Calculated properties

According to r2SCAN+SOC, holes in L12 ZrPt₃ (space group #221) (remark: The undoped crystal's own electrons and holes change the coefficient by 10 μV/K or more up to 10²⁰ per cm³ at 300 K, up to 10²⁰ at 600 K and up to 10²⁰ at 900 K, and the second set's often at heavier doping and lower temperature too. Those values, of which some even have their sign reversed, hang on the overlap, and on giving electrons and holes the same relaxation time. HSE06 gives these bands no gap) has a Seebeck coefficient at 900 K (doping 1e+18 per cm³) of -24 μV/K, a Seebeck coefficient at 900 K (doping 1e+19 per cm³) of -23 μV/K, a Seebeck coefficient at 900 K (doping 1e+20 per cm³) of -21 μV/K and a Seebeck coefficient at 900 K (doping 1e+21 per cm³) of 9 μV/K.

According to HSE06+SOC, holes in wolframite-type ScTaO₄ (space group #13) has a Seebeck coefficient at 900 K (doping 1e+18 per cm³) of 882 μV/K, a Seebeck coefficient at 900 K (doping 1e+19 per cm³) of 684 μV/K, a Seebeck coefficient at 900 K (doping 1e+20 per cm³) of 486 μV/K and a Seebeck coefficient at 900 K (doping 1e+21 per cm³) of 289 μV/K.

According to r2SCAN+SOC, holes in BaGaAlO₄ (space group #5) has a Seebeck coefficient at 900 K (doping 1e+18 per cm³) of 816 μV/K, a Seebeck coefficient at 900 K (doping 1e+19 per cm³) of 618 μV/K, a Seebeck coefficient at 900 K (doping 1e+20 per cm³) of 420 μV/K and a Seebeck coefficient at 900 K (doping 1e+21 per cm³) of 225 μV/K.

According to r2SCAN+SOC, holes in NaHgPO4 (space group Cmcm) has a Seebeck coefficient at 900 K (doping 1e+18 per cm³) of 854 μV/K, a Seebeck coefficient at 900 K (doping 1e+19 per cm³) of 656 μV/K, a Seebeck coefficient at 900 K (doping 1e+20 per cm³) of 458 μV/K and a Seebeck coefficient at 900 K (doping 1e+21 per cm³) of 262 μV/K.

At the HSE06+SOC level, electrons in PbO₂ (space group #12) shows a Seebeck coefficient at 900 K (doping 1e+18 per cm³) of -352 μV/K, a Seebeck coefficient at 900 K (doping 1e+19 per cm³) of -232 μV/K and a Seebeck coefficient at 900 K (doping 1e+20 per cm³) of -84 μV/K.

At the r2SCAN+SOC level, holes in As2TeSe2 (space group R3m) (remark: The undoped crystal's own electrons and holes change the coefficient by 10 μV/K or more up to 10¹⁸ per cm³ at 600 K and up to 10¹⁹ at 900 K, and the second set's often at heavier doping and lower temperature too. Those values, of which some even have their sign reversed, hang on the gap, and on giving electrons and holes the same relaxation time. r2SCAN usually makes a gap too narrow. HSE06 gives these bands a gap of 0.69 eV) shows a Seebeck coefficient at 900 K (doping 1e+18 per cm³) of -38 μV/K, a Seebeck coefficient at 900 K (doping 1e+19 per cm³) of 258 μV/K, a Seebeck coefficient at 900 K (doping 1e+20 per cm³) of 320 μV/K and a Seebeck coefficient at 900 K (doping 1e+21 per cm³) of 146 μV/K.

According to HSE06+SOC, holes in Sr2Bi3 (space group Pnna) has a Seebeck coefficient at 900 K (doping 1e+18 per cm³) of -14 μV/K, a Seebeck coefficient at 900 K (doping 1e+19 per cm³) of -14 μV/K, a Seebeck coefficient at 900 K (doping 1e+20 per cm³) of -14 μV/K and a Seebeck coefficient at 900 K (doping 1e+21 per cm³) of -16 μV/K.

At the HSE06+SOC level, holes in Cd₂OS (space group #8) shows a Seebeck coefficient at 900 K (doping 1e+18 per cm³) of 705 μV/K, a Seebeck coefficient at 900 K (doping 1e+19 per cm³) of 518 μV/K, a Seebeck coefficient at 900 K (doping 1e+20 per cm³) of 320 μV/K and a Seebeck coefficient at 900 K (doping 1e+21 per cm³) of 126 μV/K.

According to r2SCAN+SOC, holes in In(NH3)(NH2)F2 (space group P21/c) has a Seebeck coefficient at 900 K (doping 1e+18 per cm³) of 753 μV/K, a Seebeck coefficient at 900 K (doping 1e+19 per cm³) of 555 μV/K, a Seebeck coefficient at 900 K (doping 1e+20 per cm³) of 356 μV/K and a Seebeck coefficient at 900 K (doping 1e+21 per cm³) of 156 μV/K.

At the HSE06+SOC level, electrons in NaCd₄P₃ (space group #166) shows a Seebeck coefficient at 900 K (doping 1e+18 per cm³) of -347 μV/K, a Seebeck coefficient at 900 K (doping 1e+19 per cm³) of -204 μV/K and a Seebeck coefficient at 900 K (doping 1e+20 per cm³) of -123 μV/K.

At the HSE06+SOC level, electrons in AgNO₃ (space group #160) shows a Seebeck coefficient at 900 K (doping 1e+18 per cm³) of -664 μV/K, a Seebeck coefficient at 900 K (doping 1e+19 per cm³) of -466 μV/K, a Seebeck coefficient at 900 K (doping 1e+20 per cm³) of -272 μV/K and a Seebeck coefficient at 900 K (doping 1e+21 per cm³) of -111 μV/K.

According to r2SCAN+SOC, electrons in Ba₂RuH₆ (space group #225) has a Seebeck coefficient at 900 K (doping 1e+18 per cm³) of -774 μV/K, a Seebeck coefficient at 900 K (doping 1e+19 per cm³) of -576 μV/K, a Seebeck coefficient at 900 K (doping 1e+20 per cm³) of -378 μV/K and a Seebeck coefficient at 900 K (doping 1e+21 per cm³) of -179 μV/K.